Simulation summary

Formula	Space group	Theory	Electronic specific-heat coefficient γ [mJ/(mol K²)]
AlMo2	No. 164	PBEsol+DMFT	3.984